Simulation summary

TiNiSi (space group F-43m, No. 216); PET-OMat-S (machine-learned potential); unit cell volume 173.4 Å³; number of atoms in the cell 12